crystal & symmetry & theory & result \\
\hline
Ga2 La5 Ru1 & Pbam, orthorhombic & DFT (r2SCAN) & per-atom electron population of the occupied Ga(4s) states 1.2; DOS-weighted average of E − E$_{F}$ over occupied Ga 4s states -5.63 eV; per-atom electron population of the occupied Ga(4p) states 2.2; DOS-weighted average of E − E$_{F}$ over occupied Ga 4p states -1.00 eV \\
O6 Rb1 Sb1 U1 & Imma, orthorhombic & DFT (r2SCAN) & per-atom electron population of the occupied Rb(4p) states 6.0; occupied Rb 4p band center relative to the valence band maximum -9.41 eV; per-atom electron population of the occupied U(6d) states 1.7; occupied U 6d band center relative to the valence band maximum -3.39 eV; per-atom electron population of the occupied U(5f) states 2.4; occupied U 5f band center relative to the valence band maximum -2.13 eV \\
Mn1 Pt1 Zn1 & Imm2, orthorhombic & DFT (r2SCAN) & per-atom electron population of the occupied Mn(3d) states 5.6; DOS-weighted average of E − E$_{F}$ over occupied Mn 3d states -3.34 eV; per-atom electron population of the occupied Pt(5d) states 9.2; DOS-weighted average of E − E$_{F}$ over occupied Pt 5d states -3.83 eV; per-atom electron population of the occupied Zn(3d) states 10; DOS-weighted average of E − E$_{F}$ over occupied Zn 3d states -7.73 eV \\
C$_{16}$H$_{15}$ClN$_{2}$OS & P$\bar{1}$, triclinic & r²SCAN+rVV10 & per-atom electron population of the occupied C(2p) states 2.7; occupied C 2p band center relative to the valence band maximum -4.88 eV; per-atom electron population of the occupied H(1s) states 0.6; occupied H 1s band center relative to the valence band maximum -5.62 eV; per-atom electron population of the occupied O(2p) states 4.6; occupied O 2p band center relative to the valence band maximum -3.80 eV \\